When lead tin telluride (Pb4SnTe5) (space group #139) is calculated with r2SCAN+rVV10 (remark: doubtful: it includes the strain energy of another functional's geometry), the formation energy from the elements is -0.46 eV/atom.
In experiments on ZrCaO3 (Pnma), the formation enthalpy is -1766.9 kJ/mol (298 K). We ran revPBE+D3 on cubic ZrCaO3 and found that its formation energy from the elements is -3.12 eV/atom.
We ran r²SCAN on tungsten aluminum boride (W2AlB2) (space group #59) and found that its formation energy from the elements is -0.34 eV/atom.
We ran r²SCAN on CuLa3ON2 (space group #123) and found that its formation energy from the elements is -1.71 eV/atom.
When the Ti-Ta-Nb compound Ti3Ta2Nb7 (space group #71) is calculated with r²SCAN, the formation energy from the elements is 0.04 eV/atom.
When the Hf-Cr-Pt compound HfCr3Pt12 (space group #123) is calculated with r²SCAN, the formation energy from the elements is -0.53 eV/atom.
When scandium platinum oxide (Sc3PtO) (space group #221) is calculated with r²SCAN, the formation energy from the elements is -1.89 eV/atom.
We ran r2SCAN+SOC on the Zr-Pd-Ga compound ZrPd5Ga (space group #123) and found that its formation energy from the elements is -0.75 eV/atom.
We ran r²SCAN on Y2ScCu6 (space group P6/mmm) and found that its formation energy from the elements is -0.20 eV/atom.
When Sr12InGa6 (space group Im-3) is calculated with r²SCAN, the formation energy from the elements is -0.32 eV/atom.
When HgCd4SeTe4 (space group #119) is calculated with PET-OMAD-S (machine-learned potential), the formation energy from the elements is -0.36 eV/atom.
We ran r²SCAN on niobium beryllium hydride (NbBeH) (space group #63) (spin-unpolarized) and found that its formation energy from the elements is -0.36 eV/atom.
When the Zr-Ir-Zn-Sn compound ZrIr4Zn2Sn (space group #123) is calculated with r²SCAN, the formation energy from the elements is -0.49 eV/atom.
When titanium vanadium boride (Ti2VB6) (space group #191) is calculated with optB88-vdW (remark: doubtful: it includes the strain energy of another functional's geometry), the formation energy from the elements is -0.94 eV/atom.
When TiAtCl2 (space group #38) is calculated with r2SCAN+U+rVV10, the formation energy from the elements is -1.44 eV/atom.
When 2H-NbTe2 is calculated with r2SCAN+rVV10, the formation energy from the elements is -0.54 eV/atom.
When TiGe5 (space group Pmma) is calculated with r²SCAN, the formation energy from the elements is -0.14 eV/atom.
When zinc palladium fluoride (ZnPdF4) (space group #15) is calculated with r²SCAN, the formation energy from the elements is -1.94 eV/atom.
We ran HSE on the Ti-V-Ni compound Ti2V3Ni (space group #166) and found that its formation energy from the elements is -0.10 eV/atom.
We ran RPA on the Pd-Zr-Ga compound Pd2ZrGa (space group #225) (r2SCAN-optimized structure) (remark: from hcp Zr) and found that its formation energy from the elements is -0.77 eV/atom.
When CaKClBr2 (space group #63) is calculated with DFT-LDA, the formation energy from the elements is -2.39 eV/atom.
We ran vdW-DF2 on Hf2PdPt3Au2 (space group C222) and found that its formation energy from the elements is -0.79 eV/atom.
We ran r²SCAN on silver tantalum rhenium oxide (Ag16Ta15ReO48) (space group #148) and found that its formation energy from the elements is -2.16 eV/atom.
When hafnium niobium oxide (HfNb2O7) (space group #205) is calculated with r²SCAN, the formation energy from the elements is -3.08 eV/atom.